DFT results

| Compound | Space group | Functional | Interband ε2 at 3 eV | Interband ε2 at 5 eV |
|---|---|---|---|---|
| cubic U4Re7Si6 | Im-3m, no. 229 | r²SCAN | 19 | 12 |